First-principles data

1. Rh4Sc4Y5 (I4/m): r²SCAN energy above the ground-state hull 54 meV per atom, cohesion energy 5.11 eV per atom, total DOS at the Fermi energy 0.97 per eV per atom, bare electronic specific heat coefficient γ 29.6 mJ/(mol K²), D_calc 5.79 g/cm3